[r2SCAN+rVV10] CsInP2 (P-421m): volume of the conventional unit cell (Z = 2) = 249.8 Å³